a learned potential (on structures that it relaxed and DFT didn't) predicts that IrMnY2O6 (#14) (ion: Cu, by: interstitial, directions: 1) has a ML-potential diffusion barrier for interstitial copper along the most favourable path of 1.10 eV.